Simulation summary

| Compound | Symmetry | Case | Functional | Remark | Result |
|---|---|---|---|---|---|
| La4MgRh | #216 | - | r²SCAN | metallic, and in good metals electrons carry most of the heat | bulk/shear modulus ratio 2.54; longitudinal acoustic velocity 3.29 km/s; transverse sound velocity 1.67 km/s; Debye sound velocity v_D 1.87 km/s; Debye temperature 177 K; κ_L,min 0.37 W m⁻¹ K⁻¹ |
| K3Au3Sb2 | #166 | antimony-site oxygen (O_Sb), defect formation energy minimized over growth conditions | r2SCAN+rVV10 with HSE06 band edges | - | ΔH_f (E_F = E_VBM + E_g/2) 2.17 eV |
| RbAlSi | #129 | - | r²SCAN | - | 450 nm reflectance 48 %; 550 nm reflectance 38 %; 633 nm reflectance 37 %; 650 nm reflectance 37 % |
| K2Zn5As4 | #63 | - | r²SCAN | - | E_hull 2 meV per atom; E_coh per atom 2.32 eV/atom; density 4.96 g/cm³ |
| ilmenite-type ZnTiO3 | R-3 | +1.5% uniaxial strain along [0001] | PET-OMat-S+D3(BJ) (machine-learned potential) | - | V/N 10.6 A^3/atom |
| BaNdAl3O7 | #35 | - | r2SCAN, from the elastic constants | - | longitudinal sound velocity v_l (polycrystalline average) 6.39 km/s; shear-wave speed in the polycrystal 3.46 km/s; Debye temperature (T_D) derived from the elastic tensor 474 K |
| Ba3Pd2Bi4 | C2/m | - | r2SCAN+rVV10 | - | density of electronic states at ε_F 0.19 per eV per atom |
| LiNbO3-type zinc metastannate | - | tin-site chromium (Cr_Sn) | r2SCAN with HSE06 band edges | - | ZPL position for electron capture by a center of charge +1 1.68 eV; Franck–Condon shift for electron capture at charge +1 0.75 eV; mean energy of the phonons coupled to electron capture by a center of charge +1 75 meV; lower-bound estimate of the Huang–Rhys parameter S for electron trapping in charge state +1 10.1; classical electron capture barrier ΔE_b (initial charge +1) 0.28 eV; luminescence band maximum for radiative capture of an electron by the defect with charge +1 0.92 eV |